We ran DFT (r2SCAN) on V2TiPbO8 [Cc, monoclinic] and found that its Pb 6s orbital occupancy per atom is 1.9, its mean energy of the filled lead 6s states measured from the valence band edge is -5.01 eV, its Pb 6p orbital occupancy per atom is 0.7, its mean energy of the filled lead 6p states measured from the valence band edge is -3.04 eV, its Ti 3d orbital occupancy per atom is 1.9 and its mean energy of the filled titanium 3d states measured from the valence band edge is -3.46 eV.
When tetragonal InGaAs2(100) [zincblende (110)]/chalcopyrite CuInTe2(001) is calculated with r²SCAN+rVV10 with HSE06 band edges, the band offset VBM(InGaAs2) − VBM(CuInTe2) is -0.22 eV and the band offset CBM(InGaAs2) − CBM(CuInTe2) is -0.49 eV.
When I replacing S (I_S) (site 1 of 4) in SeS2 [P1, triclinic] (6.25% I) is calculated with TM, the net spin magnetic moment per cell is 1 μ_B and the maximum atom-resolved spin moment is 0.350 μ_B.
We ran hybrid DFT (HSE06) on Tl replacing Si (Tl_Si) in a-Si3N4 (mean over sites) (remark: this method failed its lab check in oxides; a learned potential made the glass) and found that its (2-/-) defect level above the top of the valence band is 3.31 eV, its (2-/-) defect level below the bottom of the conduction band is 0.90 eV, its (3-/2-) defect level above the top of the valence band is 2.84 eV, its (3-/2-) defect level below the bottom of the conduction band is 1.37 eV, its (3-/-) defect level above the top of the valence band is 3.08 eV and its (3-/-) defect level below the bottom of the conduction band is 1.13 eV.
We ran PET-MAD-S 1.6 (machine-learned potential) on TiNb2TaN4 [P3m1, trigonal] and found that its E_f is -1.49 eV per atom.
We ran DFT (r2SCAN) on Au5Ge2Sb2 [C2/m, monoclinic] and found that its shortest Au–Ge distance is 2.58 angstrom and its shortest Au–Sb distance is 2.71 angstrom.
We ran r²SCAN+SOC on mobile electrons in V2TiBaO8 [C2/m, monoclinic] and found that its S (600 K, doping 1e+18 cm⁻³) is -635 uV/K, its S (600 K, doping 1e+19 cm⁻³) is -437 uV/K, its S (600 K, doping 1e+20 cm⁻³) is -242 uV/K and its S (600 K, doping 1e+21 cm⁻³) is -71 uV/K.
When BeCN2(100) [I-4m2, tetragonal] (5.9 Å film) is calculated with PET-MAD-S 1.6 (machine-learned potential), the surface energy γ is 0.39 J m⁻².
We ran DFT (r2SCAN) on GaRh2La2 [Cmce, orthorhombic] and found that its electron-phonon interaction constant λel-ph is 1.48, its Σλ_ν/λ for the three lowest phonon branches (ν = 1–3) is 40 %, its SC transition temperature (Tc) is 8.4 K, its superconducting Tc from anisotropic theory is 8.7 K, its superconducting transition temperature from the McMillan formula is 7.9 K and its critical temperature Tc estimated with the Allen–Dynes equation is 8.8 K.
We ran DFT (r2SCAN) on IrSrF6 [R-3, rhombohedral] and found that its mass density is 5.12 g/cm^3.
When Sn2GaLa5 [I4/mcm, tetragonal] is calculated with DFT (r2SCAN), the m(Ga) is -0.05 μ_B and the m(Sn) is -0.05 μ_B.
When Ca2IrPdP2 [Pmc21] is calculated with DFT (r2SCAN), the ε1 at 633 nm is 4.3 and the imaginary relative permittivity (2nk) at 633 nm is 12.